Compound; Symmetry; Functional; Result
AlAuSm; Pnma; r²SCAN; "conventional cell volume (Z = 4) 258.7 Å³; volume per atom 21.56 Å³"
Nb2O2IBr3; P1; r²SCAN+rVV10; "cell volume V 191.1 Å³; number of atoms in the cell 8; volume per atom 23.89 Å³"